Computed values

Compound, Symmetry, System, Theory, Remark, Result, lab value
ZrCu4Si3, "P4/mmm, No. 123", -, r²SCAN, -, current spin polarization P (majority minus minority) 0.00 %; smallest unscreened plasma frequency for any polarisation direction 3.59 eV; largest principal plasma frequency 5.79 eV; ρλ 16.2 10⁻¹⁶ Ω m²; resistivity–mean free path product along the most favorable axis 13.1 10⁻¹⁶ Ω m²; product of bulk resistivity and mean free path along the least favourable axis 31.3 10⁻¹⁶ Ω m², -
ordered Al0.5In0.5N, "Pmn21, No. 31", -, sX-LDA, -, calculated electronic band gap 1.8 eV, "Al0.5In0.5N (alloy, wurtzite, P63mc): optical gap = 2.56 eV (film, sputtered on sapphire, degenerate n-type 10^20-10^21 cm-3, Burstein-Moss shifted)"
C2H8N10O4, P21/c, -, r2SCAN+rVV10, -, DOS effective mass m_d* of the conduction band 14 m0; conduction band effective density of states N_c at 300 K 1.3e+21 per cm³; gap to the next-higher conduction band 0.00 eV; effective hole mass 13 m0; hole density-of-states effective mass 16 m0; effective density of states in the valence band at 300 K 1.5e+21 per cm³, -
Hf5Os4Co, "P4/mmm, No. 123", +1.5% biaxial strain in the (001) plane, PBEsol+DMFT, -, largest paramagnetic-state d-shell local moment at long times 0.419 μ_B; largest instantaneous d-shell magnetic moment 1.492 μ_B; quasiparticle mass renormalisation 1.284, -
K2WCl4I2, "I4/mmm, No. 139", -, r²SCAN, -, V/N 31 A^3/atom, -
CuSe3Br, "Pmna, No. 53", -, r2SCAN+D4, -, single-crystal elastic constant C33 58.1 GPa; single-crystal elastic constant C44 15.8 GPa; single-crystal elastic constant C66 9.3 GPa, -
layered perovskite Ca3Ti2O7, -, Rh substitutional on Ti (Rh_Ti), "r2SCAN, against HSE06's band edges", -, donor ionisation energy (E_C − E_D) 2.37 eV; acceptor level position above E_v 2.04 eV; ionisation energy of the defect's deepest level with respect to the closer band edge 2.02 eV, -
Zr4N3O, "Cmmm, No. 65", -, r²SCAN, -, V/N 12 A^3/atom, -
orthorhombic calcium titanium trioxide, "Pnma, No. 62", "Li substitutional on Ca (Li_Ca), in the growth that favours it most", r2SCAN with HSE06 band edges, "further charges may be stable; By its imaginary polar vibration the perfect crystal would distort at 0 K, and these numbers are for the undistorted form", formation energy at the VBM for charge state +2 0.30 eV; formation energy at the VBM for charge state +1 1.19 eV; formation energy at the VBM for charge state -1 2.75 eV, -
BaCa2P2, "P-3m1, No. 164", -, HSE06, -, calculated smallest direct gap 2.25 eV; calculated E_g (with SOC) 2.16 eV, -
Sr3Ta2MoO9, "P-3m1, No. 164", -, r2SCAN+U, -, magnetization M 0.1 μB/atom, -
DyCo2B2(116) surface, "I4/mmm, No. 139", no spin, r²SCAN, -, electron work function 3.7 eV, -
C30H32Cl2Cu2N6O2S2, "C2/m, No. 12", -, r2SCAN+rVV10, -, 2p-projected electron count per N site in the occupied bands 3.1; occupied N 2p band centre relative to the VBM -6.10 eV; 1s-projected electron count per H site in the occupied bands 0.6; occupied H 1s band centre relative to the VBM -7.27 eV; 3d-projected electron count per Cu site in the occupied bands 9.7; occupied Cu 3d band centre relative to the VBM -0.78 eV, -
alpha-aluminium oxide, -, Hf–Mg complex (Hf_Al–Mg_Al), HSE06, -, pair binding energy (energy released on pairing) for Hf_Al^+ + Mg_Al^0 → (Hf_Al-Mg_Al)^+ 0.26 eV; pair binding energy (energy released on pairing) for Hf_Al^+ + Mg_Al^- → (Hf_Al-Mg_Al)^0 0.57 eV; pair binding energy (energy released on pairing) for Hf_Al^0 + Mg_Al^- → (Hf_Al-Mg_Al)^- 0.13 eV; pair binding energy (energy released on pairing) for Hf_Al^- + Mg_Al^- → (Hf_Al-Mg_Al)^2- -0.15 eV, -
Cs2PdAs2, "Cmcm, No. 63", -, r2SCAN+rVV10, without LO-TO splitting, highest phonon wavenumber at q = 0 (without LO–TO splitting) 291 cm-1, -
amorphous In0.86Zn0.14O1.43, -, -, r2SCAN+rVV10, a learned potential made the glass, harmonic specific heat at 100 K 0.173 J/g·K; harmonic specific heat at 150 K 0.248 J/g·K; harmonic specific heat at 200 K 0.304 J/g·K; harmonic specific heat at 250 K 0.344 J/g·K; harmonic specific heat at 300 K 0.372 J/g·K; harmonic specific heat at 400 K 0.406 J/g·K, -